First-principles data

| Formula | Symmetry | Case | Method | Remark | Result |
|---|---|---|---|---|---|
| tetragonal copper nitroprusside (CuFeC5N6O) | - | +1.2% isotropic strain within the (001) plane | HSE | - | calculated bandgap energy 4.03 eV |
| wurtzite-stannite Cu2CdGeS4 | Pmn21 | +0.8% uniaxial strain along [001] | PET-OMAD-S (machine-learned potential) | - | energy relative to the unstrained structure 0.411 meV/atom; stress along the uniaxial loading direction (positive for tension) 0.865 GPa |
| PuMn2CaO6 | Cm | - | r2SCAN+U | - | Ca 3d PDOS at EF (states/eV/Ca atom) 0.013; Mn 3d PDOS at EF (states/eV/Mn atom) 0.26; Pu 6d PDOS at EF (states/eV/Pu atom) 0.041; Pu 5f PDOS at EF (states/eV/Pu atom) 2.79; O 2p PDOS at EF (states/eV/O atom) 0.11 |
| Y4Si2O7S3 | I4_1/amd | substitutional Cr on the Y site | HSE | - | (+1/0) charge transition level above the VBM 0.67 eV; (+1/0) charge transition level below the CBM 2.87 eV; (0/-1) charge transition level above the VBM 1.56 eV; (0/-1) charge transition level below the CBM 1.97 eV |
| Ti3Fe4P4 | Immm | Mo substituting for Ti (6-fold site), 1 in 9 | HSE | - | substitution energy 1.34 eV |
| Ce5Li5Si4N12 | P-4b2 | - | r²SCAN | - | hull distance 11 meV/atom; E_coh 5.37 eV/atom; ρ_calc 5.08 g/cm³ |
| CuY8Sr3F32 | Cm | - | r2SCAN0 | the magnetic order is undecided | maximum local magnetic moment 0.84 μ_B; magnetic polarization J 0.02 T |
| MgInGaTe4 | I-4 | - | HSE06 + spin-orbit coupling | - | Seebeck coefficient at zero doping and 900 K with 1/τ(E) ∝ DOS(E) -43 μV/K |
| NaO2 | Pnnm | - | r2SCANh | - | maximum local magnetic moment 0.31 μ_B; magnetic polarization J 0.00 T; energy of the lowest non-ferromagnetic order relative to the ferromagnetic state -9 meV per magnetic atom |
| tetragonal PbTiO3 (100) with an Al5C3N (0001) overlayer | - | - | r2SCAN+rVV10 | - | work per unit area to separate the interface into two free surfaces 1.78 J m-2; shortest nearest-neighbour distance across the interface 1.88 Å; interface dipole 0.122 eV |
| CdZnTe2 | I-42d | - | G₀W₀@r2SCAN (with r2SCAN's spin-orbit coupling added) | - | calculated smallest direct gap from G0W0 with spin-orbit coupling 1.79 eV; calculated Eg,dir − Eg (G0W0+SOC) 0.00 eV |
| SrPbCdO2Cl2 | Cm | - | r2SCAN shifted to the HSE06 gap | - | n(589 nm) for E ⊥ bc 2.01; real part of the refractive index for E ∥ c at 589 nm 2.02; b-axis refractive index at 589 nm 2.05 |
| Hf2Ta4C5 | R-3m | dilute Cu solute | r²SCAN | - | Cu solution energy E_sol 2.08 eV; Cu solution enthalpy at saturation 2.08 eV; volume change per Cu solute atom 9.0 Å^3; solution enthalpy difference (at saturation minus from the element) 0.00 eV |
| Mg4RbSb3 | P4/mmm | -0.5% [001] uniaxial strain | AM05 | - | electron effective mass m* 0.37 m_e |
| Sn6As2Te3Se | C2/m | - | r2SCAN+rVV10 | - | shear modulus 23.9 GPa; elastic modulus 62.9 GPa; transverse contraction ratio 0.31; ρ_calc 6.61 g/cm³; incompressibility K 56.0 GPa; AU 1.8 |
| stannite CdCu2SiTe4 | - | - | HSE | - | atomic volume 28.2 Å^3/atom |